{"compound": "Mg2NiO4", "space_group": "Cmmm, no. 65", "method": "r2SCAN meta-GGA", "unit-cell volume [Å³]": 139.2, "number of formula units Z": 2}
{"compound": "K3In3Ge12Si8", "space_group": "Pm-3n, no. 223", "method": "r2SCAN meta-GGA", "unit cell volume (Z = 2) [Å³]": 1245}
{"compound": "Ti3Hf", "space_group": "Cmcm, no. 63", "method": "PET-OMat-S (machine-learned potential)", "unit cell volume (16 atoms) [Å³]": 298.2}
{"compound": "Cs2RbIrO6", "space_group": "Fm-3m, no. 225", "method": "MACE-MPA-0 (machine-learned potential)", "unit cell volume [Å³]": 824.3, "number of atoms in the cell": 40, "volume per atom [Å³]": 20.61}
{"compound": "Fe5Co2", "space_group": "R-3m, no. 166", "method": "EAM (force field)", "unit cell volume (hexagonal axes, 21 atoms) [Å³]": 241.8}
{"compound": "BaZrN2", "space_group": "P4/nmm, no. 129", "method": "HSE06 hybrid DFT", "cell volume V (Z = 2) [Å³]": 144.7}
{"compound": "SrYB12", "space_group": "Fm-3m", "method": "r2SCAN meta-GGA", "unit cell volume (Z = 4) [Å³]": 564.5}
{"compound": "KCuIn2Se4", "space_group": "I-42m, no. 121", "method": "r²SCAN+rVV10", "cell volume (16 atoms) [Å³]": 463.8}
{"compound": "Ca3PClI2", "space_group": "P4/mmm, no. 123", "method": "r²SCAN-L", "cell volume V (Z = 1) [Å³]": 215.8}
{"compound": "HfZrSiGeO8", "space_group": "I-4m2, no. 119", "method": "DFT (PBE)", "volume of the conventional unit cell [Å³]": 279.5, "number of formula units Z": 2, "volume per atom [Å³]": 11.64}
{"compound": "MnFeAl", "space_group": "P63/mmc, no. 194", "method": "r2SCAN meta-GGA", "volume of the unit cell (Z = 2) [Å³]": 80.10}
{"compound": "Mg5SeS4", "space_group": "R-3m, no. 166", "method": "r²SCAN+rVV10", "cell volume (hexagonal axes) [Å³]": 538.8, "number of formula units Z": 3}